Computed values

Crystal  Symmetry  Method  Result
Ba2PdGe2  C2/m  r²SCAN  electrons per atom (filled shells, Ba 5p) 6.0; band centre from the Fermi level (filled shells, Ba 5p) -13.71 eV; electrons per atom (filled shells, Pd 4d) 9.5; band centre from the Fermi level (filled shells, Pd 4d) -2.83 eV; electrons per atom (filled shells, Ge 4s) 1.6; band centre from the Fermi level (filled shells, Ge 4s) -8.07 eV
In2SnBi  Pmmn  r2SCAN+rVV10  electrons per atom (filled shells, In 5s) 1.3; band centre from the Fermi level (filled shells, In 5s) -4.95 eV; electrons per atom (filled shells, In 5p) 1.8; electrons per atom (filled shells, Sn 5s) 1.5; band centre from the Fermi level (filled shells, Sn 5s) -6.75 eV; electrons per atom (filled shells, Sn 5p) 2.4
ZrB  Pnma  r²SCAN  electrons per atom (filled shells, Zr 4d) 2.9; band centre from the Fermi level (filled shells, Zr 4d) -1.87 eV; electrons per atom (filled shells, B 2p) 2.5; band centre from the Fermi level (filled shells, B 2p) -2.92 eV
Sr2AcTaO6  P21/c  r²SCAN  electrons per atom (filled shells, Ac 6d) 1.2; band centre from the valence band top (filled shells, Ac 6d) -2.24 eV; electrons per atom (filled shells, Ac 5f) 0.5; band centre from the valence band top (filled shells, Ac 5f) -1.60 eV; electrons per atom (filled shells, Ta 5d) 2.4; band centre from the valence band top (filled shells, Ta 5d) -3.13 eV
SmRh  Pm-3m  r²SCAN  electrons per atom (filled shells, Sm 5d) 2.1; band centre from the Fermi level (filled shells, Sm 5d) -2.47 eV; electrons per atom (filled shells, Rh 4d) 8.4; band centre from the Fermi level (filled shells, Rh 4d) -2.27 eV
Pb4HgBr8  C2/m  r2SCAN+rVV10  electrons per atom (filled shells, Pb 6s) 2.0; band centre from the valence band top (filled shells, Pb 6s) -7.32 eV; electrons per atom (filled shells, Pb 6p) 1.4; electrons per atom (filled shells, Hg 5d) 10; band centre from the valence band top (filled shells, Hg 5d) -4.05 eV; electrons per atom (filled shells, Br 4p) 5.4
Tl2PbHfS4  C2/c  r2SCAN+rVV10  electrons per atom (filled shells, Hf 5d) 2.6; electrons per atom (filled shells, S 3p) 4.7; band centre from the valence band top (filled shells, S 3p) -2.75 eV
FeNiIrZn  I-4m2  r²SCAN  electrons per atom (filled shells, Fe 3d) 6.5; band centre from the Fermi level (filled shells, Fe 3d) -3.66 eV; electrons per atom (filled shells, Ni 3d) 8.9; band centre from the Fermi level (filled shells, Ni 3d) -2.09 eV; electrons per atom (filled shells, Ir 5d) 8.4; band centre from the Fermi level (filled shells, Ir 5d) -3.06 eV
AgAtCl5  P-1  r2SCAN+rVV10  electrons per atom (filled shells, Ag 4d) 9.5; band centre from the valence band top (filled shells, Ag 4d) -3.56 eV; electrons per atom (filled shells, At 6p) 3.8; electrons per atom (filled shells, Cl 3p) 5.4; band centre from the valence band top (filled shells, Cl 3p) -2.47 eV
YRh2Ga  Fm-3m  r²SCAN  electrons per atom (filled shells, Ga 4p) 2.1; band centre from the Fermi level (filled shells, Ga 4p) -3.51 eV
Ca2Pt2InSn3  Cm  r²SCAN  electrons per atom (filled shells, Pt 5d) 9.1; band centre from the Fermi level (filled shells, Pt 5d) -3.74 eV; electrons per atom (filled shells, In 5s) 1.3; band centre from the Fermi level (filled shells, In 5s) -5.91 eV; electrons per atom (filled shells, In 5p) 2.4; band centre from the Fermi level (filled shells, In 5p) -3.24 eV
La4Si7  C2221  r²SCAN  electrons per atom (filled shells, La 5d) 2.2; band centre from the Fermi level (filled shells, La 5d) -2.54 eV; electrons per atom (filled shells, La 4f) 0.2; band centre from the Fermi level (filled shells, La 4f) -1.79 eV; electrons per atom (filled shells, Si 3p) 2.8; band centre from the Fermi level (filled shells, Si 3p) -3.33 eV
Sc3IrIn3Si2  P-62m  r²SCAN  electrons per atom (filled shells, In 5p) 2.3; band centre from the Fermi level (filled shells, In 5p) -4.10 eV; electrons per atom (filled shells, Si 3p) 3.2; band centre from the Fermi level (filled shells, Si 3p) -3.37 eV
AsP  P3m1  r2SCAN+rVV10  electrons per atom (filled shells, As 4s) 1.8; band centre from the Fermi level (filled shells, As 4s) -11.30 eV; electrons per atom (filled shells, As 4p) 3.1; band centre from the Fermi level (filled shells, As 4p) -4.67 eV; electrons per atom (filled shells, P 3p) 3.3; band centre from the Fermi level (filled shells, P 3p) -4.34 eV
LaSc2Zr  R3m  r²SCAN  electrons per atom (filled shells, Zr 4d) 3.1; band centre from the Fermi level (filled shells, Zr 4d) -1.15 eV
ZrMnAs  I4/mmm  r²SCAN  electrons per atom (filled shells, Zr 4d) 3.3; band centre from the Fermi level (filled shells, Zr 4d) -2.65 eV; electrons per atom (filled shells, Mn 3d) 5.6; band centre from the Fermi level (filled shells, Mn 3d) -3.07 eV; electrons per atom (filled shells, As 4s) 1.5; band centre from the Fermi level (filled shells, As 4s) -12.42 eV
AcRhPuO6  P312  r2SCAN+U  electrons per atom (filled shells, Pu 6d) 1.5; band centre from the valence band top (filled shells, Pu 6d) -4.52 eV; electrons per atom (filled shells, Pu 5f) 4.7; band centre from the valence band top (filled shells, Pu 5f) -2.35 eV; electrons per atom (filled shells, O 2p) 4.6; band centre from the valence band top (filled shells, O 2p) -3.50 eV
K2Ag2GeBr6  C2/m  r2SCAN+rVV10  electrons per atom (filled shells, Ge 4p) 1.6; electrons per atom (filled shells, Br 4p) 5.5; band centre from the valence band top (filled shells, Br 4p) -2.37 eV
Y7Ge3N2  Cmmm  r²SCAN  electrons per atom (filled shells, N 2p) 4.1; band centre from the Fermi level (filled shells, N 2p) -4.32 eV
CsCeSiS4  Pnma  r2SCAN+rVV10  electrons per atom (filled shells, S 3p) 4.7; band centre from the valence band top (filled shells, S 3p) -3.24 eV
Y3In2Al  Cmmm  r²SCAN  electrons per atom (filled shells, Y 4d) 2.2; band centre from the Fermi level (filled shells, Y 4d) -2.09 eV; electrons per atom (filled shells, In 5s) 1.2; band centre from the Fermi level (filled shells, In 5s) -6.03 eV; electrons per atom (filled shells, In 5p) 2.2; band centre from the Fermi level (filled shells, In 5p) -2.37 eV
Mg8PtAg2  C2/m  r²SCAN  electrons per atom (filled shells, Pt 5d) 9.5; band centre from the Fermi level (filled shells, Pt 5d) -3.40 eV; electrons per atom (filled shells, Ag 4d) 9.9; band centre from the Fermi level (filled shells, Ag 4d) -5.47 eV
C10H8AgN2O10V4  P-1  r2SCAN+rVV10  electrons per atom (filled shells, Ag 4d) 9.7; band centre from the Fermi level (filled shells, Ag 4d) -3.02 eV; electrons per atom (filled shells, V 3d) 2.9; band centre from the Fermi level (filled shells, V 3d) -5.19 eV; electrons per atom (filled shells, C 2p) 2.6; band centre from the Fermi level (filled shells, C 2p) -5.96 eV
GdAuAs2  Pnma  r²SCAN  electrons per atom (filled shells, Gd 5d) 2.1; electrons per atom (filled shells, Gd 4f) 7.1; band centre from the Fermi level (filled shells, Gd 4f) -5.30 eV; electrons per atom (filled shells, Au 5d) 9.7; band centre from the Fermi level (filled shells, Au 5d) -4.56 eV; electrons per atom (filled shells, As 4s) 1.6
HfPtCuZn  F-43m  r²SCAN  electrons per atom (filled shells, Zn 3d) 10; band centre from the Fermi level (filled shells, Zn 3d) -7.36 eV
C4H9NO4S  Pc  r2SCAN+rVV10  electrons per atom (filled shells, N 2p) 4.2; band centre from the valence band top (filled shells, N 2p) -7.47 eV; electrons per atom (filled shells, S 3p) 4.0; band centre from the valence band top (filled shells, S 3p) -2.24 eV
LiGdW2O8  P2/c  r²SCAN  electrons per atom (filled shells, Gd 5d) 1.1; band centre from the valence band top (filled shells, Gd 5d) -2.87 eV; electrons per atom (filled shells, Gd 4f) 7.1; band centre from the valence band top (filled shells, Gd 4f) -2.03 eV; electrons per atom (filled shells, W 5d) 3.0; band centre from the valence band top (filled shells, W 5d) -3.86 eV
Y5InSe4  I4/m  r2SCAN+rVV10  electrons per atom (filled shells, Y 4d) 2.1; electrons per atom (filled shells, In 5s) 1.2; band centre from the Fermi level (filled shells, In 5s) -5.84 eV; electrons per atom (filled shells, In 5p) 2.6; band centre from the Fermi level (filled shells, In 5p) -1.46 eV; electrons per atom (filled shells, Se 4p) 4.6
Sc2PdGe2  C2/m  r²SCAN  electrons per atom (filled shells, Sc 3d) 1.8; band centre from the Fermi level (filled shells, Sc 3d) -1.97 eV; electrons per atom (filled shells, Pd 4d) 9.3; band centre from the Fermi level (filled shells, Pd 4d) -3.85 eV; electrons per atom (filled shells, Ge 4s) 1.4; band centre from the Fermi level (filled shells, Ge 4s) -9.12 eV
La3Ni3Bi  P63/m  r²SCAN  electrons per atom (filled shells, Bi 6s) 1.6; band centre from the Fermi level (filled shells, Bi 6s) -10.62 eV; electrons per atom (filled shells, Bi 6p) 3.7; band centre from the Fermi level (filled shells, Bi 6p) -2.15 eV
Rb2VCl4  I4/mmm  r2SCAN+U+rVV10  electrons per atom (filled shells, Rb 4p) 6.0; band centre from the valence band top (filled shells, Rb 4p) -10.48 eV; electrons per atom (filled shells, V 3d) 3.6; band centre from the valence band top (filled shells, V 3d) -0.97 eV; electrons per atom (filled shells, Cl 3p) 5.7; band centre from the valence band top (filled shells, Cl 3p) -3.26 eV
PtC10N2H8Cl2F2  P-1  r2SCAN+rVV10  electrons per atom (filled shells, N 2p) 3.5; band centre from the valence band top (filled shells, N 2p) -6.15 eV; electrons per atom (filled shells, H 1s) 0.7; band centre from the valence band top (filled shells, H 1s) -6.55 eV; electrons per atom (filled shells, Pt 5d) 8.5; band centre from the valence band top (filled shells, Pt 5d) -1.70 eV